First-principles data

* BiMnO(PO4) (P-1), at T = 300 K: r²SCAN+U κ_L 2.9 W/mK, lattice thermal conductivity κ_l in the absence of isotopic disorder 2.9 W/mK, phonon thermal conductivity for a grain size of 100 nm 2.0 W/mK, lattice contribution to the thermal diffusivity 1.3 mm²/s, C_V 2.27 MJ/(m³ K), heat-capacity-weighted anharmonic linewidth-to-frequency ratio in percent 2.7